{"formula": "Al1 In1 O4 Zn1", "sg": "R3m", "xc": "SevenNet-0 (machine-learned potential)", "unit cell volume (hexagonal axes) [Å³]": 244.8, "number of atoms in the cell": 21}
{"formula": "sodium hydrogen selenate", "sg": "P21/c", "xc": "DFT-PBE", "unit-cell volume [Å³]": 388.7, "number of formula units Z": 4}